Computed values

According to PBE+U, InCoKF6 (Imma) (remark: another spin order may be lower) has a magnetic moment per formula unit of 3.00 μB.
At the DFT-r2SCAN level, SmRh3B2 (P6/mmm) (remark: 4f moments left out) shows a magnetic moment per formula unit of 0.00 μB.
At the DFT-PBEsol level, BiTi3 (Cmcm) shows a magnetic moment per formula unit of 0.00 μB.
According to r2SCAN+rVV10, Pa3TeBr7 (P3m1) has a magnetic moment per formula unit of 6.00 μB.
At the DFT-PBEsol level, Ni4Pd2PtFe (Pmm2) (remark: another spin order may be lower) shows a magnetic moment per formula unit of 6.36 μB.
At the DFT-r2SCAN level, HgCu2Ra2Tl2O8 (I4mm) shows a magnetic moment per formula unit of 0.00 μB.
At the r2SCAN+D4 level, C3NCl (P21/m) shows a magnetic moment per formula unit of 0.00 μB.
According to DFT-r2SCAN, Co2As (Amm2) has a magnetic moment per formula unit of 0.00 μB.
According to DFT-r2SCAN, Zr2Zn3Al3 (Im-3m) has a magnetic moment per formula unit of 0.00 μB.
At the DFT-r2SCAN level, Ni4WP16 (C2/c) shows a magnetic moment per formula unit of 0.00 μB.
According to r2SCAN+D4, Y4Te3Se3 (R3m) has a magnetic moment per formula unit of 0.00 μB.
At the DFT-PBEsol level, Ga3Na3Te2O12 (Ia-3d) shows a magnetic moment per formula unit of 0.00 μB.
At the DFT-r2SCAN level, Al3O4 (P63/mmc) shows a magnetic moment per formula unit of 0.00 μB.
According to r2SCAN+rVV10, MoS (Pm) has a magnetic moment per formula unit of 0.00 μB.
At the DFT-r2SCAN level, L12 MnPd3 (Pm-3m) (remark: the magnetic order is undecided) shows a magnetic moment per formula unit of 0.00 μB.
According to r2SCAN+rVV10, HgTl2GeTe4 (I-42m) has a magnetic moment per formula unit of 0.00 μB.